orthorhombic AgLiSc2Te4 [Ima2] by DFT-PBEsol -> volume of the conventional unit cell 817.2 Å³, number of atoms in the cell 32, volume per atom 25.54 Å³
Rb2UO4 [I4/mmm] by DFT (r2SCAN) -> cell volume V (14 atoms) 265.4 Å³, volume per atom 18.96 Å³
cubic Sn4BN3 [Pm-3m] by mBEEF -> cell volume (Z = 1) 110.8 Å³
tetragonal HfCo2Si2 [I4/mmm] by HISS+SOC -> unit cell volume 127.7 Å³, number of formula units Z 2
Hf5Zn [P4/mmm] by DFT (r2SCAN) -> unit cell volume 126.0 Å³, number of atoms in the cell 6, volume per atom 21.00 Å³
pyrite-type PtP2 [Pa-3] by DFT (r2SCAN) -> cell volume (Z = 4) 187.4 Å³, volume per atom 15.62 Å³
tetragonal InRh2Hf2 [P4/mbm] by PET-MAD-S 1.6 (machine-learned potential) -> volume of the conventional unit cell (10 atoms) 183.1 Å³
orthorhombic AlCa2NO2 [Cmc2_1] by SevenNet-l3i5 (machine-learned potential) -> unit-cell volume (Z = 4) 357.7 Å³